Computed values

Ti2Pt6B [Fm-3m] by PET-OMat-S (machine-learned potential) → C11 269.1 GPa, C12 182.4 GPa, C44 -52.63 GPa
LiAlS2 [R-3m] by vdW-DF2 (remark: doubtful: the cell is unstable against strain in DFT) → C11 98.12 GPa, C12 30.53 GPa, C13 13.58 GPa, C33 169.6 GPa, C44 -12.70 GPa
IrAgCu2Ga4 [P3m1] by MACE-MPA-0 (machine-learned potential) → C11 137.4 GPa, C12 97.40 GPa, C13 74.69 GPa, C33 149.6 GPa, C44 10.82 GPa
BaLa2N2 [I4/mmm] by PET-MAD-S 1.6 (machine-learned potential) → C11 79.49 GPa, C12 88.39 GPa, C13 18.19 GPa, C33 52.43 GPa, C44 11.79 GPa
Cs2KMnF6 [Fm-3m] by revTPSS (remark: in the listed cell's axes, as a mean over any domains of the calculated I4/mmm structure) → C11 60.8 GPa, C12 16.7 GPa, C13 16.7 GPa, C33 60.8 GPa, C44 12.8 GPa, C66 12.8 GPa
Co5Al [P4/mmm] by DFT (PBEsol) (remark: doubtful: the cell is unstable against strain in DFT) → C11 205.9 GPa, C12 239.3 GPa, C13 186.0 GPa, C33 259.1 GPa, C44 155.3 GPa
W5B21 [P63/m] by r2SCAN+D4 (remark: in the model cell's axes, which needn't be the real crystal's) → C11 650 GPa, C12 111 GPa, C13 149 GPa, C33 567 GPa, C44 277 GPa, C66 270 GPa
cattierite (cobalt disulfide) by HSE06+D3 (remark: near a switch in D3; in the listed cell's axes, as a mean over any domains of the calculated Pbca structure) → C11 249 GPa, C12 42.1 GPa, C13 42.1 GPa, C33 249 GPa, C44 82.9 GPa, C66 82.9 GPa
Ca3Hg3As2Sb [P-62m] by DFT (r2SCAN) (remark: doubtful: the cell is unstable against strain in DFT) → C11 52.66 GPa, C12 69.68 GPa, C13 27.84 GPa, C33 88.63 GPa, C44 -0.03 GPa